SCAN gives BaBr2 (Pnma, #62) (keeping the BaCl2 lattice) an effective mass of electrons of 0.55 mₑ. r²SCAN predicts that ZrNiSi (Pnma, #62) has a D_calc of 6.63 g/cm³, an E_compound − E_competing phases of -36 meV per atom, a cohesive energy per atom of 5.94 eV/atom and a density of states at the Fermi energy of 0.158 per eV per atom. the Bethe-Salpeter equation (on r²SCAN's bands) gives ordered GeBr0.5Cl3.5 (Pm, #6) a BSE-calculated electron–hole binding energy of the lowest-lying spin-singlet exciton of 1.923 eV, a splitting between the lowest singlet and the lowest bright exciton of 843 meV and a ΔE_ST of 434.9 meV. HSE predicts that Cs2Cd(CO3)2 (R-3m, #166) has a magnetization M of 0.00 μB per atom.